Simulation summary

When TlMnO3 (Pnma) is calculated with r²SCAN, the unit cell volume (20 atoms) is 225.4 Å³. We ran PET-OMat-S (machine-learned potential) on Ag5CuSn2 (Pmm2) and found that its volume of the conventional unit cell (8 atoms) is 149.5 Å³. We ran r2SCAN+rVV10 on Cs3SeS4 (P1) and found that its cell volume V is 552.8 Å³ and its number of atoms in the cell is 16. We ran PBEsol on BaSrSi8O18 (P312) and found that its volume of the unit cell is 339.3 Å³ and its number of atoms in the cell is 28. When TaSbBrF7 (P1) is calculated with r2SCAN+rVV10, the cell volume (10 atoms) is 174.6 Å³. We ran PBEsol on SrScS2Cl (C2/m) and found that its cell volume is 502.5 Å³ and its number of formula units Z is 4. When MgZn5S6 (P3m1) is calculated with PBE+D3, the volume of the unit cell is 241.5 Å³ and the number of atoms in the cell is 12. When SrAgSn3 (I4mm) is calculated with PBEsol+U, the conventional cell volume is 273.8 Å³ and the number of formula units Z is 2. When NbS2 (P63/mmc) is calculated with r2SCAN+D3(BJ), the unit cell volume is 229.3 Å³ and the number of formula units Z is 4. We ran r²SCAN on CaZn5Te6 (P-31m) and found that its volume of the conventional unit cell is 302.7 Å³, its number of atoms in the cell is 12 and its volume per atom is 25.22 Å³. We ran PBEsol on Sc2Te3 (Immm) and found that its unit cell volume (10 atoms) is 288.1 Å³. When V2O3 (Ibca) is calculated with r²SCAN, the conventional cell volume is 822.4 Å³, the number of formula units Z is 16 and the volume per atom is 10.28 Å³. When Sc11Ag4Zn9 (Cmmm) is calculated with r²SCAN, the volume of the unit cell (Z = 2) is 905.8 Å³. When B20 MnSi is calculated with RPBE, the unit cell volume (8 atoms) is 93.92 Å³. When YLuNbAsO8 (I-4m2) is calculated with r²SCAN, the volume of the unit cell (24 atoms) is 326.0 Å³. We ran LDA on Ba2ZnF6 (I4/mmm) and found that its cell volume V (18 atoms) is 253.9 Å³.